Calculated properties

compound, symmetry, system, theory, remark, surface energy σ [J/m2]
Li₄Sc₅Po₆Te₄ (0001) surface, P3̄m1, -, r²SCAN+rVV10, -, 0.2
InGaAsBi, R3m, "(11-20) surface, 8.8 Å film", PBEsol, -, 0.4
Ni2Cu3, R-3m, "(10-11) surface, 4.3 Å film", PBE, doubtful: it includes the strain energy of another functional's geometry, 1.9
zhangpeishanite (BaFCl), -, "(100)-oriented surface, 6.6 Å thick", vdW-DF-cx, doubtful: it includes the strain energy of another functional's geometry, 0.7
β-beryllium oxide (100) surface, -, -, r²SCAN+rVV10, -, 1.2
NaTaF6, R-3, (2-1-16) surface, r²SCAN+rVV10, -, 0.3
B33 ZrNi, Cmcm, "(001) surface, 6.1 Å film", EAM (force field), -, 2.0
PtCuAl₄ (112̄0) surface, R3̄m, 6.2 Å thick, PET-OMAD-S (machine-learned potential), -, 1.4